DFT results

We ran optB88-vdW on As1 Au1 Mg2 (Fm$\bar{3}$m, No. 225) and found that its lowest ω$_{opt}$(Γ) (< 0 if imaginary) is 56.14 cm-1.
We ran DFT (r2SCAN) on the (100) surface of Sc2IrO6 (P42/mnm) (ending in O over 2 O) and found that its surface energy γ is 1.34 J/m².
When Ag4 Ga4 In1 (P4$_2$/nmc, No. 137) is calculated with DFT (r2SCAN), the width of the energy range where the principal components of Re ε differ in sign is 0.00 eV and the average imaginary part of the interband relative permittivity (800–2500 nm) is 57.
We ran DFT (r2SCAN) on Y4NiRh (C2/c) and found that its interband part of Im ε(ω) at a photon energy of 3 eV is 14 and its interband part of Im ε(ω) at a photon energy of 5 eV is 5.4.
When FrLiMgTe2 (I-4m2) is calculated with r²SCAN+rVV10, the distance between the nearest lithium and tellurium atoms is 2.81 Å, the distance between the nearest magnesium and tellurium atoms is 2.81 Å and the distance between the nearest francium and tellurium atoms is 4.04 Å.
We ran DFT (r2SCAN) on Al1 B2 Fe2 (P4/mbm, No. 127) and found that its EFG tensor eigenvalue V$_{zz}$ for B is -0.31 ×10²¹ V/m², its asymmetry parameter of the electric field gradient at B is 0.83, its B quadrupolar coupling constant C$_Q$ (absolute value) is 0.305 MHz and its max. NQR freq. (B) is 0.169 MHz.
We ran r²SCAN+U on La2 Ni1 O6 Zn1 (R$\bar{3}$, No. 148) (at 300 K) and found that its cutoff frequency for 50% of the phonon heat transport is 85 cm-1 and its cutoff frequency for 90% of the phonon heat transport is 387 cm-1.
When calcium phosphide (R$\bar{3}$c, No. 167) is calculated with diffusion Monte Carlo on cohesion (with LDA's fixed nodes), the DMC atomization energy per atom is 3.69 eV/atom.
We ran r²SCAN+rVV10 on C$_{21}$H$_{28}$N$_2$O$_6$ (P1, No. 1) and found that its mean Bader atomic volume of carbon is 8.6 Å3, its mean Bader atomic volume of hydrogen is 6.0 Å3, its mean Bader atomic volume of oxygen is 14.7 Å3 and its mean Bader atomic volume of nitrogen is 19.5 Å3.
When Cl1 O3 Se1 Tb1 (Pnma, No. 62) (at 300 K) is calculated with DFT (r2SCAN), the phonon thermal conductivity along the a axis is 1.1 W m-1 K-1, the lattice contribution to the b-axis thermal conductivity is 3.3 W m-1 K-1 and the κ$_{lat}$ (c axis) is 1.8 W m-1 K-1.
When Ba1 Cr3 La3 O12 Ti1 (Pmmm, No. 47) is calculated with r²SCAN+U, the average QTAIM charge of Ba is 1.56 e, the average QTAIM charge of La is 2.16 e, the average QTAIM charge of Cr is 1.87 e, the average QTAIM charge of Ti is 2.35 e and the average QTAIM charge of O is -1.33 e.
We ran optB88-vdW on ordered Zr$_{0.5}$Ti$_{0.5}$SeTe (P3m1, No. 156) (at 4.5 GPa) and found that its electronic density of states near the Fermi level (within about 0.2 eV) is 0.343 states/eV per atom.
We ran DFT (r2SCAN) on Se4 Ti1 W1 (Cmmm, No. 65) and found that its electronic density of states near the Fermi level (within about 0.2 eV) is 0.730 states/eV per atom.
When the junction between Hg$_{0.3125}$Mg$_{0.6875}$S$_{0.75}$Se$_{0.1875}$Te$_{0.0625}$ and Hg$_{0.1875}$Cd$_{0.8125}$S$_{0.6875}$Se$_{0.3125}$, coherently strained to (001)-oriented InP is calculated with HSE06 + spin-orbit coupling, the E$_c$(Hg$_{0.1875}$Cd$_{0.8125}$S$_{0.6875}$Se$_{0.3125}$) - E$_c$(Hg$_{0.3125}$Mg$_{0.6875}$S$_{0.75}$Se$_{0.1875}$Te$_{0.0625}$) is -0.528 eV, the E$_v$(Hg$_{0.3125}$Mg$_{0.6875}$S$_{0.75}$Se$_{0.1875}$Te$_{0.0625}$) - E$_v$(Hg$_{0.1875}$Cd$_{0.8125}$S$_{0.6875}$Se$_{0.3125}$) is -0.209 eV, the calculated E$_g$(Hg$_{0.3125}$Mg$_{0.6875}$S$_{0.75}$Se$_{0.1875}$Te$_{0.0625}$) is 2.163 eV and the calculated E$_g$(Hg$_{0.1875}$Cd$_{0.8125}$S$_{0.6875}$Se$_{0.3125}$) is 1.426 eV.
When Cr2 Mo1 V8 (010) (C2/m, No. 12) is calculated with DFT (r2SCAN), the workfunction is 3.70 eV.
When ordered BaIn$_{0.5}$Ga$_2$Al$_{1.5}$ (P$\bar{4}$m2, No. 115) is calculated with DFT (r2SCAN), the E$_f$ is -0.43 eV/atom.
When magnesium orthosilicate (I$\bar{4}$2d, No. 122) is calculated with DFT (LDA) (remark: doubtful: it includes the strain energy of another functional's geometry), the E$_f$ is -3.07 eV/atom. Measurements on Mg2SiO4 (forsterite, Pnma) find a formation enthalpy of -2175.7 kJ/mol (298 K).
We ran DFT (r2SCAN) on Ag4 Ca1 Mg2 Zn1 (R$\bar{3}$m, No. 166) and found that its calcium 3d density of states at the Fermi energy per eV per calcium atom is 0.54, its silver 4d density of states at the Fermi energy per eV per silver atom is 0.029 and its zinc 3d density of states at the Fermi energy per eV per zinc atom is 0.004.
When rhombohedral perovskite cesium germanium bromide is calculated with r²SCAN + spin-orbit coupling, the undoped Seebeck coefficient at 600 K is 384 uV/K and the undoped Seebeck coefficient at 900 K is 205 uV/K.
We ran BEEF-vdW on Cu2 Fe1 Pt1 (P4/mmm, No. 123) and found that its magnetic moment per atom is 0.87 μ_B/atom.
When Ba1 Pd3 Sn2 (P6/mmm, No. 191) is calculated with DFT (r2SCAN), the interband part of Im ε(ω) at a photon energy of 0.5 eV is 53, the interband part of Im ε(ω) at a photon energy of 0.75 eV is 17, the interband part of Im ε(ω) at a photon energy of 1 eV is 12, the interband part of Im ε(ω) at a photon energy of 1.25 eV is 11, the interband part of Im ε(ω) at a photon energy of 1.5 eV is 12 and the interband part of Im ε(ω) at a photon energy of 2 eV is 12.
When Ca2 Cu1 Si3 (Fmmm, No. 69) is calculated with DFT (r2SCAN), the V/N is 20.2 Å3/atom.
We ran r²SCAN+rVV10 on Cl5 In1 Sn1 Zn1 (C2/c, No. 15) and found that its energy above the convex hull is 75 meV atom⁻¹, its atomization energy per atom is 2.98 eV/atom, its density ρ is 3.37 g/cm^3 and its ΔH$_f$ (incl. SOC) is -1.183 eV/atom.
We ran DFT (r2SCAN) on Ag2 Ba2 F2 Se1 Te1 (P4mm, No. 99) and found that its maximum phonon wavenumber is 325 cm-1, its highest LO phonon frequency at Γ is 325 cm-1, its phonon band center is 121 cm-1, its Debye temperature from the mean phonon frequency is 231 K, its widest gap in the phonon density of states is 22 cm-1 and its E$_{ZPE}$ is 22.4 meV atom⁻¹.